Calculated properties

Hf2InC (space group R-3m) | r²SCAN | cell volume (hexagonal axes, 12 atoms) 210.9 Å³
KRuO₃ (space group Pm-3m) | rev-vdW-DF2 | cell volume (Z = 1) 58.65 Å³